PET-MAD-S 1.6 (machine-learned potential) predicts that Fr2KAlCl6 (Fm-3m) has a volume of 30.5 Å³/atom.